First-principles data

Crystal, Symmetry, Method, Calculated onset above band gap [eV], Onset of direct absorption at 10 per μm [eV], Direct absorption at 589 nm [per μm], Efficiency of an ideal solar cell 0.5 μm thick by direct absorption [%]
La2AgAlTe5, Cmc21, r2SCAN+rVV10 shifted to the HSE06 gap, 0.18, 2.28, 8.5, 27.9
Ba2Ca2Sb2O, I4/mmm, r2SCAN+rVV10 shifted to the HSE06 gap, 0.02, 2.52, 6.9, 29.9
TlGa2I3, I4/mmm, r2SCAN+rVV10 shifted to the HSE06 gap, 0.09, 3.01, 0.00, 17.1
MnZrSnO6, P42nm, r2SCAN+U shifted to the HSE06 gap, 0.73, 3.84, 0.00, 1.5
ScPaSe4, C2/m, r2SCAN+rVV10 shifted to the HSE06 gap, 0.32, 2.75, 0.027, 14.7
Hg2PuCl8, P-1, r2SCAN+rVV10 shifted to the HSE06 gap, 0.16, 4.46, 0.00, 14.3